OFR2 gives Ta2WMo (No. 225) a unit cell volume (16 atoms) of 264.6 Å³. r2SCAN+rVV10 gives TaNTe (No. 59) a conventional cell volume of 126.8 Å³, a number of formula units Z of 2 and a volume per atom of 21.14 Å³. r2SCAN meta-GGA gives TiZrO4 (No. 12) a unit-cell volume of 320.7 Å³ and a number of atoms in the cell of 24. DFT (PBEsol) predicts that Ca3BPO3 (No. 194) has a unit cell volume (Z = 2) of 257.4 Å³. rev-vdW-DF2 gives Sn8SSe5Te2 (No. 6) a unit cell volume of 455.3 Å³ and a number of formula units Z of 1. r2SCAN+D4 gives Hf2GeN2I4 (No. 6) a unit cell volume (9 atoms) of 254.2 Å³. r2SCAN meta-GGA gives Sc15CmO24 (No. 148) a unit cell volume (hexagonal axes) of 1459 Å³ and a number of atoms in the cell of 120. r2SCAN meta-GGA gives RhPt3 (No. 69) a volume of the conventional unit cell (16 atoms) of 238.3 Å³ and a volume per atom of 14.90 Å³. HSE06 hybrid DFT predicts that SrPbSe2 (No. 123) has a cell volume V of 120.2 Å³, a number of formula units Z of 1 and a volume per atom of 30.06 Å³. r2SCAN+U gives GaMoO4 (No. 109) a volume of the unit cell of 254.6 Å³ and a number of formula units Z of 4. PET-OMat-S (machine-learned potential) gives Hf4Ti2SiGeO16 (No. 115) a unit cell volume (24 atoms) of 284.9 Å³ and a volume per atom of 11.87 Å³. r2SCAN meta-GGA gives ε-Cu3Sn (No. 59) a volume of the conventional unit cell of 112.2 Å³ and a number of formula units Z of 2. r2SCAN meta-GGA predicts that TiCr2SiC4 (No. 156) has a cell volume (8 atoms) of 87.08 Å³ and a volume per atom of 10.88 Å³. DFT (PBEsol) predicts that MgLa2TiO6 (No. 148) has a unit cell volume (hexagonal axes, Z = 3) of 358.8 Å³. r2SCAN meta-GGA predicts that Pb3In2O6 (I4/mmm) has a conventional cell volume (22 atoms) of 352.6 Å³. DFT-LDA gives HgS (mercury sulfide) (No. 194) a cell volume V of 95.76 Å³, a number of atoms in the cell of 4 and a volume per atom of 23.94 Å³. PET-MAD-S 1.6 (machine-learned potential) gives Ge3Sn3Si2 (No. 8) a unit cell volume of 422.1 Å³ and a number of atoms in the cell of 16. r2SCAN+D3(BJ) predicts that Cs2UO4 (cesium uranate) (No. 139) has a unit cell volume (Z = 2) of 285.8 Å³. SevenNet-0 (machine-learned potential) gives MgCu4P2 (No. 166) a cell volume (hexagonal axes) of 289.3 Å³ and a number of atoms in the cell of 21. HSE06 hybrid DFT gives LuV2 (No. 191) a volume of the conventional unit cell (Z = 1) of 52.98 Å³. r2SCAN+rVV10 gives MgH2 (magnesium hydride) (No. 164) a cell volume V (3 atoms) of 34.32 Å³. r2SCAN+rVV10 gives Cs2NaMnCl6 (No. 139) a conventional cell volume of 540.4 Å³ and a number of atoms in the cell of 20. r2SCAN meta-GGA gives distorted-rutile niobium dioxide (No. 88) a conventional cell volume (Z = 32) of 1129 Å³ and a volume per atom of 11.76 Å³. HSE06 hybrid DFT gives SrAuGe3 (No. 107) a cell volume (Z = 2) of 216.8 Å³ and a volume per atom of 21.68 Å³.